BaSiN2 (Cmce) / derived from AMSET without the carriers' screening of phonons (r2SCAN's bands fitted to HSE06's, with spin-orbit coupling), and from the phonons' Boltzmann equation (r2SCAN+rVV10) / peak figure of merit with holes at 600 K for the lattice scaled from 300 K: 0.052
MgHfN2 (I41/amd, tetragonal) / derived from AMSET without the carriers' screening of phonons (r2SCAN's bands fitted to HSE06's, with spin-orbit coupling), and from the phonons' Boltzmann equation (r2SCAN) / peak figure of merit with holes at 600 K for the lattice scaled from 300 K: 0.057
Ag2MgSiTe4 (I-42m, tetragonal), temperature: 300 / derived from AMSET without the carriers' screening of phonons (r2SCAN's bands fitted to HSE06's, with spin-orbit coupling), and from the phonons' Boltzmann equation (r2SCAN) / peak figure of merit with holes at 600 K for the lattice scaled from 300 K: 0.78
LiHg2InTe4 (I-4), temperature: 600, bands: hse06, carriers: holes, doping: 19 / derived from AMSET without the carriers' screening of phonons (r2SCAN's bands fitted to HSE06's, with spin-orbit coupling), and from the phonons' Boltzmann equation (r2SCAN) / peak figure of merit with holes at 600 K for the lattice scaled from 300 K: 0.98